Calculated properties

cubic CaPbScIn [#216]; r2SCAN; crystal density 6.457 g/cc; mean distance to the closest neighbouring atom 3.239 Å; cell parameter a 7.481 Å; mean Pb-site bond distance (CN = 8) 3.239 Å
trigonal Zr25Te48 [#143]; r2SCAN; crystal density 5.99 g/cc; formation energy ΔEcp relative to the most competing phases 26 meV atom⁻¹; cohesive energy per atom 4.48 eV atom⁻¹; Fermi-level density of states 0.25 per eV per atom
orthorhombic lithium nickelate [#59]; r2SCAN+U; crystal density 4.85 g/cc; formation energy ΔEcp relative to the most competing phases 8 meV atom⁻¹; vs experiment: LiNiO2 (R-3m): density = 4.78 g/cm³
cubic TiGa3 [#221]; r2SCAN; crystal density 6.920 g/cc; mean distance to the closest neighbouring atom 2.794 Å; cell parameter a 3.951 Å; mean Ga-site bond distance (CN = 12) 2.794 Å
orthorhombic SiCO4 [#31]; r2SCAN+rVV10; crystal density 2.01 g/cc; formation energy ΔEcp relative to the most competing phases 32 meV atom⁻¹; cohesive energy per atom 6.17 eV atom⁻¹
amorphous Hf0.18Ti0.07Te0.75O2; r2SCAN+rVV10 (remark: a learned potential made the glass); volumetric mass density 5.89 g/cc
α-quartz GeO2 [P3121]; r2SCAN; crystal density 4.25 g/cc; formation energy ΔEcp relative to the most competing phases 58 meV atom⁻¹; cohesive energy per atom 4.95 eV atom⁻¹; vs experiment: density = 4.28 g/cm³ (hexagonal quartz-like), cohesive energy = 4.9094 eV per atom (hexagonal, 0 K)
monoclinic CsGeF3 [#11]; r2SCAN; crystal density 3.828 g/cc; mean distance to the closest neighbouring atom 2.088 Å; cell parameter a 5.204 Å; length of lattice vector b 6.005 Å; lattice constant c 7.688 Å; ∠(a, c) of the conventional cell 108.5 degrees
rhombohedral NaLiSiB3 [#166]; r2SCAN+rVV10; crystal density 1.93 g/cc; formation energy ΔEcp relative to the most competing phases 69 meV atom⁻¹; cohesive energy per atom 4.53 eV atom⁻¹
monoclinic ZrSeTe [#5]; r2SCAN+D3(BJ); crystal density 5.774 g/cc; mean distance to the closest neighbouring atom 2.751 Å; cell parameter a 13.12 Å; length of lattice vector b 7.767 Å; lattice constant c 9.390 Å; ∠(a, c) of the conventional cell 134.3 degrees
MgInAlS4 [I-4]; r2SCAN+rVV10; crystal density 2.95 g/cc; formation energy ΔEcp relative to the most competing phases 34 meV atom⁻¹; cohesive energy per atom 4.13 eV atom⁻¹
rhombohedral K3RbSeTe [#160]; r2SCAN; crystal density 2.629 g/cc; mean distance to the closest neighbouring atom 3.399 Å; cell parameter a 5.684 Å; lattice constant c 27.72 Å; average distance d_avg from Rb to the 4 nearest atoms 3.496 Å; average distance d_avg from K to the 4 nearest atoms 3.470 Å
Ag2HgSiS2Te2 [C2]; r2SCAN; crystal density 6.007 g/cc; mean distance to the closest neighbouring atom 2.411 Å; cell parameter a 13.24 Å; length of lattice vector b 5.949 Å; lattice constant c 5.897 Å; ∠(a, c) of the conventional cell 114.6 degrees
BaV13O18 [P-1]; r2SCAN+U; crystal density 5.27 g/cc; formation energy ΔEcp relative to the most competing phases -4 meV atom⁻¹
monoclinic Sc3Ti3N5 [#8]; r2SCAN; crystal density 4.64 g/cc; formation energy ΔEcp relative to the most competing phases 43 meV atom⁻¹; cohesive energy per atom 6.46 eV atom⁻¹; Fermi-level density of states 0.38 per eV per atom
amorphous Co0.71Ti0.15B0.14; r2SCAN (remark: a learned potential made the glass); volumetric mass density 7.76 g/cc
amorphous Ga0.24Ge0.31Sb0.1Te0.35; r2SCAN+rVV10 (remark: a learned potential made the glass); mass per unit volume 5.466 g/cc; modulus of elasticity in tension 42.703 GPa; average atomic coordination 3.447; mean nearest-neighbour bond distance 2.631 Å; formation energy -0.051 eV atom⁻¹
CuCdGaS3 [P-4]; r2SCAN+rVV10; crystal density 4.64 g/cc; formation energy ΔEcp relative to the most competing phases 24 meV atom⁻¹; cohesive energy per atom 3.67 eV atom⁻¹
C6Br3F3 [C2/c]; r2SCAN+D3(BJ); crystal density 3.029 g/cc; mean distance to the closest neighbouring atom 1.487 Å; length of lattice vector b 12.92 Å; ∠(a, c) of the conventional cell 118.4 degrees; d_avg (Br site to first-shell neighbours) 1.873 Å
YZr2F11 [Ibam]; r2SCAN; crystal density 3.92 g/cc
amorphous As0.13Sb0.31Se0.56; r2SCAN+rVV10 (remark: a learned potential made the glass); volumetric mass density 5.07 g/cc
monoclinic LiAlV2S6 [#5]; r2SCAN+rVV10; crystal density 2.68 g/cc; formation energy ΔEcp relative to the most competing phases 390 meV atom⁻¹; cohesive energy per atom 4.21 eV atom⁻¹
Fe3Ru3Ag [C2/m]; r2SCAN; crystal density 10.16 g/cc; formation energy ΔEcp relative to the most competing phases 94 meV atom⁻¹; cohesive energy per atom 5.01 eV atom⁻¹; Fermi-level density of states 0.68 per eV per atom
orthorhombic Ba4InReO8 [#65]; r2SCAN; crystal density 7.08 g/cc
amorphous aluminum lanthanum yttrium oxynitride (La/(Al+La+Y) = 0.08, Y/(Al+La+Y) = 0.06, N/(N+O) = 0.3); r2SCAN+rVV10 (remark: a learned potential made the glass); volumetric mass density 3.59 g/cc
monoclinic C12H10AgN3O5 [#5]; r2SCAN+rVV10; crystal density 2.08 g/cc
monoclinic AgC2Sb [#11]; r2SCAN+rVV10; crystal density 4.60 g/cc; formation energy ΔEcp relative to the most competing phases 988 meV atom⁻¹; cohesive energy per atom 4.36 eV atom⁻¹
amorphous Ge0.47Te0.23Se0.3; r2SCAN+rVV10 (remark: a learned potential made the glass); volumetric mass density 5.11 g/cc
triclinic K6YZr4Se10 [#2]; r2SCAN+rVV10; crystal density 4.26 g/cc; formation energy ΔEcp relative to the most competing phases 126 meV atom⁻¹; cohesive energy per atom 4.41 eV atom⁻¹
Mn4Si7 [P-4c2], no spin; r2SCAN; crystal density 5.42 g/cc; cohesive energy per atom 4.38 eV atom⁻¹; vs experiment: Mn4Si7 (tetragonal Mn4Si7 type, P-4c2): density = 5.186 g/cm³
amorphous B0.57Si0.23Al0.2O1.615; r2SCAN+rVV10 (remark: a learned potential made the glass); mass per unit volume 2.143 g/cc; modulus of elasticity in tension 45.129 GPa; avg. CN of cations 3.504; mean nearest-neighbour bond distance 1.530 Å; formation energy -2.737 eV atom⁻¹
amorphous In67Mg19W14 oxide; r2SCAN+rVV10 (remark: a learned potential made the glass); volumetric mass density 6.52 g/cc